Q: What does r²SCAN give for the Au-Ga-Al compound Au<sub>7</sub>GaAl<sub>2</sub> in C2/c?
A: The states at the Fermi level per eV per atom of its element (Au 5d) is 0.075, the states at the Fermi level per eV per atom of its element (Ga 4s) is 0.11, the states at the Fermi level per eV per atom of its element (Ga 4p) is 0.29 and the states at the Fermi level per eV per atom of its element (Al 3p) is 0.29.

Task: estimate the r²SCAN+rVV10 result for Sb3SeS3 in P-1.
Answer: states at the Fermi level per eV per atom of its element (Sb 5s) 0.021, states at the Fermi level per eV per atom of its element (Sb 5p) 0.18, states at the Fermi level per eV per atom of its element (Se 4p) 0.14 and states at the Fermi level per eV per atom of its element (S 3p) 0.088

Q: What does r²SCAN+rVV10 give for the Au-Bi compound Au<sub>5</sub>Bi<sub>6</sub> in C2/m?
A: The states at the Fermi level per eV per atom of its element (Au 5d) is 0.086, the states at the Fermi level per eV per atom of its element (Bi 6s) is 0.024 and the states at the Fermi level per eV per atom of its element (Bi 6p) is 0.51.

Task: estimate the r²SCAN result for indium gallium germanide (In<sub>12</sub>Ga<sub>6</sub>Ge) in R-3.
Answer: states at the Fermi level per eV per atom of its element (In 5s) 0.11, states at the Fermi level per eV per atom of its element (In 5p) 0.29, states at the Fermi level per eV per atom of its element (Ga 4s) 0.092, states at the Fermi level per eV per atom of its element (Ga 4p) 0.26, states at the Fermi level per eV per atom of its element (Ge 4s) 0.087 and states at the Fermi level per eV per atom of its element (Ge 4p) 0.28

Q: What does r²SCAN give for the Hf-Cu-Al compound HfCu<sub>4</sub>Al<sub>8</sub> in I4/mmm?
A: The states at the Fermi level per eV per atom of its element (Hf 5d) is 0.88, the states at the Fermi level per eV per atom of its element (Cu 3d) is 0.061 and the states at the Fermi level per eV per atom of its element (Al 3p) is 0.17.

Q: What does r²SCAN give for the Hf-Ni-Ir compound Hf<sub>3</sub>Ni<sub>2</sub>Ir in Cmmm?
A: The states at the Fermi level per eV per atom of its element (Hf 5d) is 0.62, the states at the Fermi level per eV per atom of its element (Ni 3d) is 0.41 and the states at the Fermi level per eV per atom of its element (Ir 5d) is 0.50.

Task: estimate the r²SCAN result for barium lanthanum ruthenium germanide (BaLaRu<sub>2</sub>Ge<sub>2</sub>) in P4mm.
Answer: states at the Fermi level per eV per atom of its element (Ba 5d) 1.10, states at the Fermi level per eV per atom of its element (La 5d) 0.78, states at the Fermi level per eV per atom of its element (La 4f) 0.045, states at the Fermi level per eV per atom of its element (Ru 4d) 0.42, states at the Fermi level per eV per atom of its element (Ge 4s) 0.019 and states at the Fermi level per eV per atom of its element (Ge 4p) 0.23

Task: estimate the r²SCAN result for ordered Fe<sub>3</sub>Ge<sub>0.5</sub>Si<sub>0.5</sub> in P4/mmm.
Answer: states at the Fermi level per eV per atom of its element (Fe 3d) 0.79, states at the Fermi level per eV per atom of its element (Ge 4s) 0.040, states at the Fermi level per eV per atom of its element (Ge 4p) 0.22 and states at the Fermi level per eV per atom of its element (Si 3p) 0.23

Task: estimate the r²SCAN result for the Zr-Au compound Zr<sub>2</sub>Au<sub>3</sub> in P4/nmm.
Answer: states at the Fermi level per eV per atom of its element (Zr 4d) 0.70 and states at the Fermi level per eV per atom of its element (Au 5d) 0.064

Q: What does r²SCAN give for yttrium scandium iridium germanide (YScIr<sub>2</sub>Ge<sub>4</sub>) in Immm?
A: The states at the Fermi level per eV per atom of its element (Y 4d) is 0.46, the states at the Fermi level per eV per atom of its element (Sc 3d) is 0.43, the states at the Fermi level per eV per atom of its element (Ir 5d) is 0.31, the states at the Fermi level per eV per atom of its element (Ge 4s) is 0.021 and the states at the Fermi level per eV per atom of its element (Ge 4p) is 0.19.

Q: What does r²SCAN give for Yb3SiO in Pnma?
A: The states at the Fermi level per eV per atom of its element (Yb 5d) is 0.063, the states at the Fermi level per eV per atom of its element (Yb 4f) is 0.50, the states at the Fermi level per eV per atom of its element (Si 3p) is 0.042 and the states at the Fermi level per eV per atom of its element (O 2p) is 0.017.

Q: What does r²SCAN give for the Na-Pt-Pb compound NaPtPb<sub>2</sub> in Cmcm?
A: The states at the Fermi level per eV per atom of its element (Pt 5d) is 0.26, the states at the Fermi level per eV per atom of its element (Pb 6s) is 0.070 and the states at the Fermi level per eV per atom of its element (Pb 6p) is 0.41.

Task: estimate the r²SCAN result for sodium zirconium sulfide (NaZrS<sub>2</sub>) in R-3m.
Answer: states at the Fermi level per eV per atom of its element (Zr 4d) 1.16 and states at the Fermi level per eV per atom of its element (S 3p) 0.11

Q: What does r²SCAN give for the Ca-Rh-Bi compound CaRh<sub>2</sub>Bi<sub>2</sub> in P2<sub>1</sub>/m?
A: The states at the Fermi level per eV per atom of its element (Ca 3d) is 0.27, the states at the Fermi level per eV per atom of its element (Rh 4d) is 0.73, the states at the Fermi level per eV per atom of its element (Bi 6s) is 0.057 and the states at the Fermi level per eV per atom of its element (Bi 6p) is 0.46.

Q: What does r²SCAN give for Ca5Pt4Au in P4/mmm?
A: The states at the Fermi level per eV per atom of its element (Ca 3d) is 0.13, the states at the Fermi level per eV per atom of its element (Pt 5d) is 0.077 and the states at the Fermi level per eV per atom of its element (Au 5d) is 0.029.

Task: estimate the r²SCAN result for rubidium copper sulfide (Rb<sub>3</sub>Cu<sub>8</sub>S<sub>6</sub>) in C2/m.
Answer: states at the Fermi level per eV per atom of its element (Cu 3d) 0.34 and states at the Fermi level per eV per atom of its element (S 3p) 0.48

Task: estimate the r²SCAN result for the Sc-Zr-Ga compound ScZrGa in I4mm.
Answer: states at the Fermi level per eV per atom of its element (Sc 3d) 0.71, states at the Fermi level per eV per atom of its element (Zr 4d) 0.76, states at the Fermi level per eV per atom of its element (Ga 4s) 0.015 and states at the Fermi level per eV per atom of its element (Ga 4p) 0.32

Task: estimate the r²SCAN result for Sc2Pd4Zn3 in C2/m.
Answer: states at the Fermi level per eV per atom of its element (Sc 3d) 0.66, states at the Fermi level per eV per atom of its element (Pd 4d) 0.11 and states at the Fermi level per eV per atom of its element (Zn 3d) 0.006

Q: What does r²SCAN give for Sc4Pt3Cu in Pm?
A: The states at the Fermi level per eV per atom of its element (Sc 3d) is 0.72, the states at the Fermi level per eV per atom of its element (Pt 5d) is 0.11 and the states at the Fermi level per eV per atom of its element (Cu 3d) is 0.064.

Q: What does r²SCAN give for Sm2Co5B2 in Cmcm?
A: The states at the Fermi level per eV per atom of its element (Sm 5d) is 0.35, the states at the Fermi level per eV per atom of its element (Co 3d) is 0.69 and the states at the Fermi level per eV per atom of its element (B 2p) is 0.18.

Q: What does r²SCAN give for CeMgSn in Pnma?
A: The states at the Fermi level per eV per atom of its element (Ce 5d) is 0.56, the states at the Fermi level per eV per atom of its element (Ce 4f) is 0.29, the states at the Fermi level per eV per atom of its element (Sn 5s) is 0.008 and the states at the Fermi level per eV per atom of its element (Sn 5p) is 0.093.

Task: estimate the r²SCAN result for the Cr-Co-Pt compound Cr<sub>2</sub>CoPt<sub>8</sub> in C2/m.
Answer: states at the Fermi level per eV per atom of its element (Cr 3d) 1.06, states at the Fermi level per eV per atom of its element (Co 3d) 0.57 and states at the Fermi level per eV per atom of its element (Pt 5d) 0.80

Q: What does r²SCAN give for MnCoPdGa in F-43m?
A: The states at the Fermi level per eV per atom of its element (Mn 3d) is 0.25, the states at the Fermi level per eV per atom of its element (Co 3d) is 0.26, the states at the Fermi level per eV per atom of its element (Pd 4d) is 0.11, the states at the Fermi level per eV per atom of its element (Ga 4s) is 0.037 and the states at the Fermi level per eV per atom of its element (Ga 4p) is 0.23.

Task: estimate the r²SCAN result for Sc2MnGe2 in P4/mbm.
Answer: states at the Fermi level per eV per atom of its element (Sc 3d) 0.56, states at the Fermi level per eV per atom of its element (Mn 3d) 0.38, states at the Fermi level per eV per atom of its element (Ge 4s) 0.014 and states at the Fermi level per eV per atom of its element (Ge 4p) 0.17

Task: estimate the r²SCAN+rVV10 result for La<sub>3</sub>AsNS in P2<sub>1</sub>/m.
Answer: states at the Fermi level per eV per atom of its element (La 5d) 0.49, states at the Fermi level per eV per atom of its element (La 4f) 0.063, states at the Fermi level per eV per atom of its element (As 4s) 0.003, states at the Fermi level per eV per atom of its element (As 4p) 0.078, states at the Fermi level per eV per atom of its element (N 2p) 0.094 and states at the Fermi level per eV per atom of its element (S 3p) 0.054

Q: What does r²SCAN give for the Y-Pt-Bi compound YPt<sub>10</sub>Bi in Pmmm?
A: The states at the Fermi level per eV per atom of its element (Y 4d) is 0.25, the states at the Fermi level per eV per atom of its element (Pt 5d) is 0.62, the states at the Fermi level per eV per atom of its element (Bi 6s) is 0.010 and the states at the Fermi level per eV per atom of its element (Bi 6p) is 0.50.

Q: What does r²SCAN give for the Hf-Zr-Ga compound HfZr<sub>2</sub>Ga in P4/mmm?
A: The states at the Fermi level per eV per atom of its element (Hf 5d) is 0.71, the states at the Fermi level per eV per atom of its element (Zr 4d) is 0.79, the states at the Fermi level per eV per atom of its element (Ga 4s) is 0.017 and the states at the Fermi level per eV per atom of its element (Ga 4p) is 0.22.

Task: estimate the r²SCAN result for the Sc-Zr-Ag-In compound ScZrAgIn in F-43m.
Answer: states at the Fermi level per eV per atom of its element (Sc 3d) 0.66, states at the Fermi level per eV per atom of its element (Zr 4d) 0.75, states at the Fermi level per eV per atom of its element (Ag 4d) 0.047, states at the Fermi level per eV per atom of its element (In 5s) 0.004 and states at the Fermi level per eV per atom of its element (In 5p) 0.16

Q: What does r²SCAN give for MoRh6Zn5 in Cmmm?
A: The states at the Fermi level per eV per atom of its element (Mo 4d) is 0.49, the states at the Fermi level per eV per atom of its element (Rh 4d) is 0.47 and the states at the Fermi level per eV per atom of its element (Zn 3d) is 0.014.

Task: estimate the r²SCAN+rVV10 result for In<sub>4</sub>SbSe<sub>3</sub> in I4/mmm.
Answer: states at the Fermi level per eV per atom of its element (In 5s) 0.26, states at the Fermi level per eV per atom of its element (In 5p) 0.14, states at the Fermi level per eV per atom of its element (Sb 5s) 0.019, states at the Fermi level per eV per atom of its element (Sb 5p) 0.20 and states at the Fermi level per eV per atom of its element (Se 4p) 0.26

Task: estimate the r²SCAN result for AuZr₃N in Cmcm.
Answer: states at the Fermi level per eV per atom of its element (Zr 4d) 0.83, states at the Fermi level per eV per atom of its element (Au 5d) 0.15 and states at the Fermi level per eV per atom of its element (N 2p) 0.050

Task: estimate the r²SCAN result for Sc7Au3N2 in Cmmm.
Answer: states at the Fermi level per eV per atom of its element (Sc 3d) 1.18, states at the Fermi level per eV per atom of its element (Au 5d) 0.095 and states at the Fermi level per eV per atom of its element (N 2p) 0.027